First-principles data

Q: What does r²SCAN give for PdRh₃Sc₄ [P4/mmm]?
A: The elastic modulus c11 is 224 GPa, the elastic modulus c12 is 86.3 GPa, the elastic modulus c13 is 119 GPa, the elastic modulus c33 is 182 GPa, the elastic modulus c44 is 55.0 GPa and the elastic modulus c66 is 49.9 GPa.

Task: estimate the r2SCAN+rVV10 result for ZrAs₂Te [Pm] (remark: elastically unstable).
Answer: elastic modulus c44 -0.6 GPa, elastic modulus c55 7.4 GPa, elastic modulus c66 75.7 GPa, elastic modulus c15 1.8 GPa, elastic modulus c25 0.6 GPa and elastic modulus c35 -0.6 GPa